DFT-PBEsol predicts that Cu5Hg (No. 65) has a unit-cell volume (Z = 2) of 153.5 Å³ and a volume per atom of 12.79 Å³.
PET-OMat-S (machine-learned potential) gives TaVS5 (No. 6) a unit cell volume of 157.1 Å³ and a number of atoms in the cell of 7.
OFR2 predicts that CdSc3Ag2 (No. 123) has a unit cell volume (6 atoms) of 120.5 Å³ and a volume per atom of 20.09 Å³.
GFN1-xTB (tight binding) gives ordered Sn0.5Si4.5C (No. 143) a unit-cell volume (12 atoms) of 218.4 Å³.